First-principles data

Ac(CN2)F (P21/m) was studied in r2SCAN, where its electron band mass equals 0.95 m0.

K$_{2}$ZnSe$_{2}$ (Ibam) was studied in r²SCAN+rVV10, where its electron band mass equals 0.26 m0.

Within r2SCAN, Ca2BiVO6 (Cmc21) is found to have an electron band mass of 14.00 m0.

Ag2ZnSiS2Se2 (C2) was studied in LDA, where its electron band mass equals 0.12 m0.

NaPuCl$_{4}$ (P4/mmm) was studied in r²SCAN+rVV10, where its electron band mass equals 14.00 m0.

tetragonal Br1 I1 K4 O1 (I4mm, No. 107) was studied in r2SCAN, where its electron band mass equals 0.39 m0.

RbCaRuCl$_{6}$ (P312) was studied in r²SCAN+rVV10, where its electron band mass equals 50.00 m0.

CoMnSeO6 (C2/c) was studied in r²SCAN+U, where its electron band mass equals 0.97 m0.

SnHg3S4 (P-43m) (+2% biaxial strain in the (001) plane, other dimensions held) was studied in HSE06 (remark: doubtful), where its electron band mass equals 0.64 m0.

SrMgHgF6 (P-31c) was studied in r2SCAN, where its electron band mass equals 0.75 m0.

Within r²SCAN+U, GaCrNbO6 (P42nm) is found to have an electron band mass of 6.60 m0.

Li3CuNp2Se6 (C2/m) was studied in r2SCAN, where its electron band mass equals 17.00 m0.

Within r²SCAN+rVV10, C$_{6}$H$_{5}$FN$_{2}$O$_{4}$ (Pc) is found to have an electron band mass of 5.00 m0.

Within r²SCAN+rVV10, TlCeGeS$_{4}$ (P$\bar{1}$) is found to have an electron band mass of 6.20 m0.

LaAlB$_{2}$O$_{6}$ (R$\bar{3}$) was studied in r2SCAN (remark: doubtful), where its electron band mass equals 3.75 m0.

Within r²SCAN+rVV10, C5FeO5 (C2/c) (at 4 GPa) is found to have an electron band mass of 3.42 m0.

rubidium metavanadate (Pbcm) was studied in r2SCAN, where its electron band mass equals 6.30 m0.

Rb$_{2}$NbSeBr$_{3}$F$_{2}$ (Fmm2) was studied in PBEsol, where its electron band mass equals 1.64 m0.

ICl3 (P-1) (at 1 GPa) was studied in rev-vdW-DF2, where its electron band mass equals 0.50 m0.

Hg2Be3Se3Te2 (Cm) was studied in PBEsol, where its electron band mass equals 0.11 m0.

Within r²SCAN+rVV10, dicesium disulfide (Immm) is found to have an electron band mass of 0.69 m0.

Cs$_{4}$PbO$_{3}$ (P2$_{1}$) was studied in r²SCAN+rVV10, where its electron band mass equals 2.80 m0.

Within r²SCAN+rVV10, TiSnS$_{4}$ (P3m1) is found to have an electron band mass of 0.90 m0.

Within PBEsol, Ca$_{2}$SiF$_{8}$ (C2/m) is found to have an electron band mass of 0.59 m0.

BaPb(BO$_{3}$)$_{2}$ (R$\bar{3}$) was studied in r2SCAN, where its electron band mass equals 0.97 m0.

Within mBJ, Sr$_{6}$N$_{2}$BiAs (Fm$\bar{3}$m) (on the lattice of Sr6N2BiSb) is found to have an electron band mass of 0.31 m0.

Within mTASK, Ag$_{3}$Al$_{2}$GaSe$_{6}$ (P31m) (remark: doubtful) is found to have an electron band mass of 0.38 m0.

BaAu$_{2}$SnSe$_{4}$ (I222) was studied in r²SCAN+rVV10, where its electron band mass equals 0.45 m0.

Within r²SCAN+rVV10, Ba$_{2}$CaAs$_{2}$ (P2$_{1}$/c) is found to have an electron band mass of 1.20 m0.

Within vdW-DF2, Rb$_{2}$NaInI$_{4}$ (P2/m) is found to have an electron band mass of 0.56 m0.

LaScO$_{2}$Se (Cmcm) was studied in r2SCAN, where its electron band mass equals 1.30 m0.

Within GLLB-SC, CdP2 (Pna21) (+2% biaxial strain in the (100) plane) is found to have an electron band mass of 0.59 m0.